DFT results

monoclinic CaSi2O5 / LDA / unit-cell volume: 312.3 Å³ / number of formula units Z: 4
trigonal Mn2EuSb2 (P-3m1, no. 164) / HSE (remark: not the ground state; doubtful) / unit-cell volume: 145.5 Å³ / number of formula units Z: 1
Ta2O5 (C2/m) / HSE06+D3 / unit-cell volume: 190.4 Å³ / number of formula units Z: 2
orthorhombic SnCoF7 (Pnna, no. 52) / r2SCAN+U+rVV10 / unit-cell volume (36 atoms): 513.0 Å³